compound, symmetry, theory, energy separation between the two highest valence bands [eV]
C12H11N3O5, P21, r²SCAN+rVV10, 0.00
Ca2TmBiO6, R3, r2SCAN, 0.00